Computed values

When monoclinic ScHfZr3 [Cm] is calculated with PET-OMAD-S (machine-learned potential), the volume of the conventional unit cell is 220.6 Å³ and the number of formula units Z is 2. We ran mBEEF on Mn3Co [Pm-3m] (remark: doubtful) and found that its unit-cell volume (Z = 1) is 40.11 Å³ and its volume per atom is 10.03 Å³. When triclinic C4H16B5NO11 [P1] is calculated with HSE06+D3, the unit-cell volume is 678.6 Å³ and the number of formula units Z is 2. When rhombohedral Ta2Ag2Al2C [R-3m] is calculated with DFT-r2SCAN, the volume of the unit cell (hexagonal axes, 21 atoms) is 328.2 Å³. When orthorhombic Ba2CuZn [Amm2] is calculated with DFT-r2SCAN, the unit cell volume is 294.3 Å³, the number of formula units Z is 2 and the volume per atom is 36.79 Å³. We ran DFT-PBEsol on rhombohedral Ba3SiS2O3 [R3m] and found that its unit-cell volume (hexagonal axes, 27 atoms) is 623.9 Å³ and its volume per atom is 23.11 Å³. When tetragonal Zr2NbGe2 [P4/mbm] is calculated with DFT-r2SCAN, the conventional cell volume is 185.0 Å³ and the number of atoms in the cell is 10. When rhombohedral SrHfO3 [R3m] is calculated with CHGNet 0.3.0 (machine-learned potential) (remark: doubtful), the conventional cell volume (hexagonal axes, Z = 3) is 213.5 Å³ and the volume per atom is 14.24 Å³. When CaCu2SiS4 [I-42m] is calculated with r2SCAN+D3(BJ)-ATM, the unit cell volume (Z = 2) is 308.0 Å³. We ran r2SCAN+rVV10 on CoRhBi [P4/nmm] and found that its unit cell volume is 104.6 Å³ and its number of atoms in the cell is 6. We ran DFT-PBEsol on cubic ordered K0.5Rb0.5CdF3 [Fm-3m] and found that its conventional cell volume is 685.9 Å³ and its number of atoms in the cell is 40. We ran PET-OMat-S (machine-learned potential) on BaPd2Bi2 [P4/mmm] and found that its cell volume V is 140.0 Å³ and its number of formula units Z is 1. When YHBrI [R3m] is calculated with r2SCAN+D3(BJ), the cell volume V (hexagonal axes) is 292.4 Å³, the number of formula units Z is 3 and the volume per atom is 24.37 Å³. When hexagonal LiC8 [P6/mmm] is calculated with DFT-r2SCAN, the conventional cell volume (9 atoms) is 78.39 Å³. When B2 ScAl [Pm-3m] is calculated with BEEF-vdW, the cell volume V is 38.28 Å³ and the number of atoms in the cell is 2. We ran r2SCAN+rVV10 on Zr2TlN MAX phase and found that its volume of the conventional unit cell is 140.1 Å³ and its number of atoms in the cell is 8. When rock-salt PbSe [Fm-3m] is calculated with DFT-PBE, the cell volume V is 239.3 Å³ and the number of atoms in the cell is 8. We ran DFT-r2SCAN on triclinic La2GeO4(CO3) [P-1] and found that its volume of the unit cell (22 atoms) is 293.9 Å³. We ran DFT-r2SCAN on tetragonal Ta3Re4Al [I4/mmm] and found that its volume of the conventional unit cell is 252.0 Å³ and its number of atoms in the cell is 16. When orthorhombic FeNi2 [Cmmm] is calculated with PET-OMat-S (machine-learned potential), the cell volume V is 133.1 Å³, the number of formula units Z is 4 and the volume per atom is 11.09 Å³. We ran SCAN+rVV10 on tetragonal Ba2ScAuO4 [P4/mmm] and found that its unit cell volume is 140.1 Å³ and its number of atoms in the cell is 8. When trigonal Cs3Ti8O8N4 [P-3m1] is calculated with DFT-r2SCAN, the cell volume V (23 atoms) is 300.4 Å³. We ran DFT-PBEsol on Nb12AlGe2Te [Fm-3] and found that its unit cell volume (64 atoms) is 1090 Å³. We ran DFT-r2SCAN on tetragonal FeRuPt2 [I4/mmm] and found that its cell volume V is 113.6 Å³, its number of formula units Z is 2 and its volume per atom is 14.20 Å³.